- Cd2SSe [P-4m2]: PET-OMAD-S (machine-learned potential) unit cell volume 105.5 Å³, number of atoms in the cell 4
- BiSbSe3 [P21/m]: DFT-HSE06 unit cell volume 312.7 Å³, number of atoms in the cell 10, volume per atom 31.27 Å³
- Sr3Al5P [Cmcm]: DFT-r2SCAN unit cell volume 954.4 Å³, number of formula units Z 4, volume per atom 26.51 Å³
- As2OS2 [P-1]: r2SCAN+D4 unit cell volume (20 atoms) 405.8 Å³
- WMoS4 [R3m]: PBE+D3(BJ) unit cell volume (hexagonal axes) 310.9 Å³, number of formula units Z 3
- Bi2Cl3Cs3I6 [P-3m1]: vdW-DF-cx unit cell volume (14 atoms) 579.7 Å³
- Si2TaY [R-3m]: DFT-r2SCAN unit cell volume (hexagonal axes) 241.8 Å³, number of formula units Z 3
- AlMg [R-3m]: DFT-PBE unit cell volume (hexagonal axes, 6 atoms) 117.3 Å³